DFT results

Compound & Symmetry & Functional & Remark & Result \\
\hline
Ti3MoCo2 & P4/mmm & r²SCAN & - & volume of the conventional unit cell (6 atoms) 83.09 Å³ \\
moganite (SiO2) & C2/c & non-SCC DFTB (tight binding) & - & volume of the conventional unit cell (36 atoms) 451.8 Å³ \\
Ga$_{2}$NiLa$_{6}$ & P$\bar{6}$2m, no. 189 & r²SCAN & - & volume of the conventional unit cell (9 atoms) 258.4 Å³; volume per atom 28.71 Å³ \\
Ga$_{2}$IrCo$_{3}$Mn$_{2}$ & P$\bar{4}$m2, no. 115 & r²SCAN & - & volume of the conventional unit cell 97.36 Å³; number of atoms in the cell 8 \\
Pb$_{2}$Ti$_{3}$ZrO$_{4}$ & Amm2, no. 38 & PBEsol & doubtful & volume of the conventional unit cell 295.2 Å³; number of formula units Z 2 \\
Au$_{2}$Pt$_{3}$Ti & Cmmm, no. 65 & HSE06 & - & volume of the conventional unit cell 189.3 Å³; number of atoms in the cell 12 \\
W3Ta2Mo7 & Immm & PET-OMAD-S (machine-learned potential) & - & volume of the conventional unit cell 377.6 Å³; number of formula units Z 2 \\
Ti2GeO & R-3m & SevenNet-0 (machine-learned potential) & - & volume of the conventional unit cell (hexagonal axes, 12 atoms) 157.9 Å³ \\
BiP & R3m, no. 160 & PBEsol & - & volume of the conventional unit cell (hexagonal axes) 148.3 Å³; number of formula units Z 3; volume per atom 24.72 Å³ \\
GaZr$_{2}$N & R3m, no. 160 & r²SCAN & - & volume of the conventional unit cell (hexagonal axes, Z = 3) 193.8 Å³ \\
WNb$_{2}$Ta$_{2}$Ge$_{5}$ & R$\bar{3}$m, no. 166 & PBE & - & volume of the conventional unit cell (hexagonal axes) 540.9 Å³; number of formula units Z 3 \\
HfSnTe4 & P-3m1 & r2SCAN+D3(BJ) & - & volume of the conventional unit cell 382.5 Å³; number of atoms in the cell 12 \\
SrN$_{6}$ & Fddd, no. 70 & PBE+D3 & - & volume of the conventional unit cell 841.7 Å³; number of formula units Z 8 \\
TiO$_{2}$(B) & - & LDA & - & volume of the conventional unit cell 276.3 Å³; number of formula units Z 8; volume per atom 11.51 Å³ \\
Rh$_{3}$Ta & R$\bar{3}$m, no. 166 & PBEsol & - & volume of the conventional unit cell (hexagonal axes, Z = 3) 170.6 Å³; volume per atom 14.22 Å³ \\
AuAgLa$_{2}$ & R$\bar{3}$m, no. 166 & AM05 & - & volume of the conventional unit cell (hexagonal axes) 351.3 Å³; number of formula units Z 3; volume per atom 29.28 Å³ \\